Calculated properties

With PBEsol+DMFT, we obtain for a film, in (100) orientation, of IrB (iridium monoboride) (thickness ≈ 8 Å, Co substituted for the outermost Ir) an electronic heat capacity coefficient γ of 4.746 mJ/(mol K²). With PBEsol+DMFT, we obtain for CNb2Si (space group P63/mmc, no. 194) (biaxial ε_∥ = -1%, (0001) plane) an electronic heat capacity coefficient γ of 3.508 mJ/(mol K²). Calculations on a (10-10)-oriented β-niobium hemicarbide surface (Nb2C) (film thickness 6.2 Å) with PBEsol+DMFT yield an electronic heat capacity coefficient γ of 2.685 mJ/(mol K²). With PBEsol+DMFT, we obtain for ZrPtCoZn (space group I-4m2) an electronic heat capacity coefficient γ of 24.920 mJ/(mol K²). Calculations on Hf2ZrTa3Mn6 (space group Cmmm) with PBEsol+DMFT yield an electronic heat capacity coefficient γ of 34.58 mJ/(mol K²). Calculations on the (001) surface of IrCo8 (space group I4/mmm) (3.5 Å film) with PBEsol+DMFT yield an electronic heat capacity coefficient γ of 372.78 mJ/(mol K²). Calculations on Ag4CoCu3 (space group P3m1, no. 156) with PBEsol+DMFT yield an electronic heat capacity coefficient γ of 82.24 mJ/(mol K²). With PBEsol+DMFT, we obtain for Mo (molybdenum) (space group Fm-3m, no. 225) an electronic heat capacity coefficient γ of 3.306 mJ/(mol K²). In the lab, Mo (Im-3m) shows a Sommerfeld coefficient of 1.83 mJ/(mol K²). Calculations on the (100) surface of Ta3Mo (space group C2/m) (4.6 Å film) with PBEsol+DMFT yield an electronic heat capacity coefficient γ of 13.904 mJ/(mol K²). Calculations on AgCuAuBr4 (space group I-4) with PBEsol+DMFT yield an electronic heat capacity coefficient γ of 20.181 mJ/(mol K²). With PBEsol+DMFT, we obtain for AsNi5Si (space group P4/mmm, no. 123) (+0.5% [001] uniaxial strain) an electronic heat capacity coefficient γ of 11.683 mJ/(mol K²). With PBEsol+DMFT, we obtain for In2Ni2Te (space group P-6m2, no. 187) an electronic heat capacity coefficient γ of 11.985 mJ/(mol K²). With PBEsol+DMFT, we obtain for Al4LaNb2 (space group I4/mmm, no. 139) an electronic heat capacity coefficient γ of 14.791 mJ/(mol K²). With PBEsol+DMFT, we obtain for CoFeSiTi (space group P4222, no. 93) an electronic heat capacity coefficient γ of 15.524 mJ/(mol K²). With PBEsol+DMFT, we obtain for a (100) slab of CrP2 (chromium diphosphide) (space group C2/m, no. 12) (film thickness 10.6 Å) an electronic heat capacity coefficient γ of 4.245 mJ/(mol K²). With PBEsol+DMFT, we obtain for SrPdS2O (space group Cmcm) (on the lattice of SrNiS2O) an electronic heat capacity coefficient γ of 6.650 mJ/(mol K²).